Simulation summary

[r2SCAN] Ag6S2F3 (P-1): energy above the convex hull = 44 meV/atom, energy of cohesion = 3.01 eV per atom, N(E_F) = 0.35 per eV per atom, bare Sommerfeld coefficient = 9.0 mJ/(mol K²), calculated density = 6.74 g cm⁻³
[r2SCAN+rVV10] NpSb (neptunium antimonide) (P4/mmm): energy of cohesion = 4.58 eV per atom, N(E_F) = 0.71 per eV per atom, bare Sommerfeld coefficient = 3.34 mJ/(mol K²), calculated density = 10.85 g cm⁻³, formation energy with SOC = -0.634 eV per atom
[r2SCAN] SrPtSn₃ (I4mm): energy above the convex hull = 0.0 meV/atom, energy of cohesion = 4.10 eV per atom, N(E_F) = 0.33 per eV per atom, bare Sommerfeld coefficient = 3.95 mJ/(mol K²), calculated density = 8.07 g cm⁻³, formation energy with SOC = -0.637 eV per atom
[r2SCAN] Ba3Ga5 (P63/mmc): energy above the convex hull = 40 meV/atom, energy of cohesion = 3.05 eV per atom, N(E_F) = 0.37 per eV per atom, bare Sommerfeld coefficient = 7.04 mJ/(mol K²), calculated density = 5.70 g cm⁻³